First-principles data

With DFT (PBEsol), we obtain for Pt₆Zn₃Al₂Ga in Cmmm a bulk modulus of 201 GPa.
With DFT (r2SCAN), we obtain for CaTeO₄ (calcium tellurate) in I4₁/a a bulk modulus of 86 GPa.